Simulation summary

crystal  symmetry  method  magnetization M [μB per atom]  observed
intermetallic Fe3Pt  Immm  revTPSS  2.18  Fe3Pt (Cu3Au type, Pm-3m): saturation moment per atom 2.24 μB (0 K, ordered state)
EuMn2O8 (europium manganese oxide)  P-3m1  r2SCAN+rVV10  0.64  -